GGA-PBE run on HfZrO4 (hafnium zirconate) (P2_1/c) finished: unit cell volume (12 atoms) = 154.6 Å³
r2SCAN meta-GGA run on Pd3PtB (Immm) finished: unit cell volume = 275.6 Å³, number of formula units Z = 4
GGA-PBEsol run on ScSbSe3 (Cc) finished: unit cell volume = 526.7 Å³, number of atoms in the cell = 20
GGA-PBE run on Pr3Ni6Ga2 (Im-3m) finished: unit cell volume (44 atoms) = 750.2 Å³, volume per atom = 17.05 Å³
r2SCAN+rVV10 run on ScGaTe2Se (Pnma) finished: unit cell volume = 616.2 Å³, number of atoms in the cell = 20
r2SCAN meta-GGA run on Re8OsPt (Pm) finished: unit cell volume = 146.0 Å³, number of formula units Z = 1, volume per atom = 14.60 Å³
PET-OMat-S (machine-learned potential) run on LaZr3 (P-6m2) finished: unit cell volume = 103.3 Å³, number of formula units Z = 1
SG4 run on LaAuO2 (P2/c) finished: unit cell volume (Z = 2) = 141.9 Å³
r2SCAN meta-GGA run on In3GaAl3N7 (Cm) finished: unit cell volume (Z = 2) = 352.5 Å³
DFT-LDA run on B2NSb (P-6m2) finished: unit cell volume = 68.02 Å³, number of formula units Z = 1
PET-OMat-S (machine-learned potential) run on AlB3P2As2 (P3m1) finished: unit cell volume (Z = 1) = 117.1 Å³
vdW-DF-cx run on BaCuTeF (P4/nmm) finished: unit cell volume = 178.1 Å³, number of atoms in the cell = 8, volume per atom = 22.26 Å³